Calculated properties

the Pd-Cu compound Pd4Cu5 in I4/mmm was studied in MEAM (force field), where its unit cell volume equals 228.3 Å³ and its number of atoms in the cell equals 18. Within r²SCAN+D3(BJ), SnP in P-3m1 is found to have a unit cell volume of 101.7 Å³ and a number of atoms in the cell of 4. CsSbTe2 in R3m was studied in DFT-r2SCAN, where its conventional cell volume (hexagonal axes) equals 479.2 Å³ and its number of atoms in the cell equals 12. NaCuAl2Te4 (sodium copper aluminum telluride) in C2/m was studied in r²SCAN+rVV10, where its cell volume equals 958.7 Å³ and its number of formula units Z equals 4. Within DFT-r2SCAN, ScTaO4 in P21/c is found to have a volume of the conventional unit cell (12 atoms) of 143.4 Å³. antifluorite Na2S in Fm-3m was studied in LAK, where its volume of the conventional unit cell equals 270.2 Å³ and its number of formula units Z equals 4. Ta5WC6 (tantalum tungsten carbide) in Cmmm was studied in PET-OMAD-S (machine-learned potential), where its volume of the unit cell (24 atoms) equals 259.9 Å³. Within DFT-r2SCAN, CoAl2 in Fddd is found to have a conventional cell volume (Z = 16) of 647.5 Å³. the Fe-Pt compound FePt3 in P4/mmm was studied in OFR2 (remark: not the ground state), where its conventional cell volume equals 57.42 Å³, its number of formula units Z equals 1 and its volume per atom equals 14.36 Å³. Zn2HfGeO6 in P21/c was studied in r²SCAN+rVV10, where its unit cell volume (40 atoms) equals 480.4 Å³. Within r²SCAN+D3(BJ), HfSn3SSe7 in P3m1 is found to have a unit cell volume of 307.4 Å³ and a number of atoms in the cell of 12. CsTl4Sr2I9 (cesium thallium strontium iodide) in Cm was studied in r²SCAN+rVV10, where its unit-cell volume equals 1393 Å³, its number of atoms in the cell equals 32 and its volume per atom equals 43.54 Å³. Bi2Ge3O9 in P6_3/m was studied in DFT-r2SCAN, where its volume of the unit cell (Z = 2) equals 419.8 Å³. Cu2GeTeS2 in Imm2 was studied in DFT-r2SCAN, where its volume of the unit cell equals 250.3 Å³ and its number of atoms in the cell equals 12. Within DFT-PBE, the Rh-Cu compound RhCu in P-6m2 is found to have a conventional cell volume of 26.62 Å³ and a number of formula units Z of 1. TiGaSb (titanium gallium antimonide) in P4/nmm was studied in r²SCAN+SOC, where its volume of the conventional unit cell equals 115.4 Å³ and its number of formula units Z equals 2. La3WO6(BO3) in P6_3 was studied in DFT-r2SCAN, where its unit cell volume (Z = 2) equals 380.2 Å³ and its volume per atom equals 13.58 Å³. the Ta-Ti-Pt compound TaTiPt2 in P4/mmm was studied in DFT-PBEsol, where its unit cell volume equals 63.74 Å³ and its number of atoms in the cell equals 4. Within PET-OMat-S (machine-learned potential), the Fe-Sn compound Fe8Sn in I4/mmm is found to have a cell volume (18 atoms) of 229.7 Å³. Within PET-OMat-S (machine-learned potential), the Zr-Au-Cd compound ZrAuCd2 in P4/mmm is found to have a conventional cell volume of 82.72 Å³ and a number of formula units Z of 1. Within DFT-r2SCAN, the Li-Ba-Cu compound Li4BaCu3 in P-62m is found to have a volume of the conventional unit cell (8 atoms) of 171.4 Å³. the Co-Cu compound CoCu3 in P4/nmm was studied in DFT-PBEsol, where its cell volume equals 88.88 Å³ and its number of formula units Z equals 2. V4MoC4 (vanadium molybdenum carbide) in I4/m was studied in SG4, where its unit cell volume (Z = 2) equals 176.2 Å³. Within DFT-r2SCAN, CoZnGe (cobalt zinc germanide) in Amm2 is found to have a unit cell volume of 173.1 Å³ and a number of formula units Z of 4. RbAgTe (rubidium silver telluride) in P-6m2 was studied in vdW-DF3-opt2, where its volume of the conventional unit cell equals 102.2 Å³ and its number of atoms in the cell equals 3. ZrWGe (zirconium tungsten germanide) in P4/nmm was studied in DFT-PBEsol, where its cell volume V (6 atoms) equals 104.4 Å³ and its volume per atom equals 17.39 Å³. Within r²SCAN+rVV10, LiCuF6 (lithium copper fluoride) in R-3 is found to have a unit cell volume (hexagonal axes, Z = 3) of 251.5 Å³ and a volume per atom of 10.48 Å³. CsCrWN4 (cesium chromium tungsten nitride) in R-3m was studied in DFT-r2SCAN, where its unit cell volume (hexagonal axes) equals 869.0 Å³ and its number of atoms in the cell equals 42. Within DFT-PBE, YNiGe in Pnma is found to have a volume of the unit cell (12 atoms) of 214.9 Å³. TiNbCo6 in P-6m2 was studied in MACE-MPA-0 (machine-learned potential), where its unit cell volume equals 96.55 Å³ and its number of atoms in the cell equals 8. Within PET-OMat-S (machine-learned potential), the Co-Pt-Ni compound CoPt4Ni in P4/mmm is found to have a cell volume V of 84.76 Å³, a number of formula units Z of 1 and a volume per atom of 14.13 Å³. BaSrZr2O6 (barium strontium zirconium oxide) in Amm2 was studied in DFT-PBE, where its unit cell volume equals 297.8 Å³ and its number of atoms in the cell equals 20.